| Crystal | Space group | Method | Result |
|---|---|---|---|
| PdY₂Ge | Amm2 | MACE-MPA-0 (machine-learned potential) | cell volume V 185.2 Å³; number of atoms in the cell 8 |
| NaAsTe₂ | C2/c | r2SCAN+rVV10 | cell volume V 486.9 Å³; number of atoms in the cell 16; volume per atom 30.43 Å³ |
| Cs3Li2F5 | Amm2 | r2SCAN meta-GGA | cell volume V 419.0 Å³; number of formula units Z 2 |
| Cs2KMoF6 | Fm-3m | r2SCAN meta-GGA | cell volume V (Z = 4) 779.3 Å³ |
| LiMoSe2 | P-1 | r2SCAN+rVV10 | cell volume V 281.8 Å³; number of atoms in the cell 16; volume per atom 17.61 Å³ |
| MoMgN₂ | P6₃/mmc | OFR2 | cell volume V 76.82 Å³; number of formula units Z 2 |
| BiMgSbO₆ | P4₂nm | r2SCAN meta-GGA | cell volume V (Z = 2) 215.2 Å³ |
| Fe₅Cu₂Li₅O₁₂ | C2 | r2SCAN+U | cell volume V (48 atoms) 444.0 Å³ |